First-principles data

Compound, Symmetry, Case, Functional, Longest Rh–X distance (X = first-shell neighbor) [angstrom], Perpendicular strain ε⊥ along the (100) normal [%]
monoclinic CrRh2Te4, C2/m, -1% biaxial strain in the (100) plane, DFT (PBEsol), 2.798, 1.034